DFT results

* PdAg2F [R3m]: r2SCAN unit cell volume (hexagonal axes, 48 atoms) 708.0 Å³, volume per atom 14.75 Å³
* As₄CdGeIn₂ [No. 121]: PBEsol volume of the conventional unit cell (16 atoms) 425.0 Å³
* Br₃CdCl₃KSb [No. 1]: LDA (remark: doubtful: it relaxed to a cell whose proportions differ from the given one's by over 8%) cell volume 262.2 Å³, number of atoms in the cell 9, volume per atom 29.13 Å³
* Ca₂RhZn₃ [No. 194]: r2SCAN volume of the unit cell (Z = 2) 223.9 Å³, volume per atom 18.66 Å³
* Cu₄MnZn [No. 123]: r2SCAN conventional cell volume (Z = 1) 74.22 Å³
* C₁₄H₁₅NO [No. 2]: r2SCAN+rVV10 unit cell volume 531.3 Å³, number of formula units Z 2, volume per atom 8.570 Å³
* NiPSi [No. 216]: LDA unit cell volume 157.7 Å³, number of atoms in the cell 12, volume per atom 13.14 Å³
* rock-salt GeS: r2SCAN volume of the conventional unit cell (8 atoms) 155.9 Å³
* CdMg₂Se₄Zn [No. 8]: SOGGA cell volume 407.2 Å³, number of atoms in the cell 16, volume per atom 25.45 Å³
* CNTa₄ [No. 164]: BEEF-vdW cell volume (Z = 1) 82.58 Å³, volume per atom 13.76 Å³
* brannerite-type CuO₆V₂ [No. 12]: r2SCAN+U+rVV10 unit cell volume 191.3 Å³, number of formula units Z 2, volume per atom 10.63 Å³
* RhRuTa₂ [No. 225]: r2SCAN unit cell volume (16 atoms) 253.6 Å³, volume per atom 15.85 Å³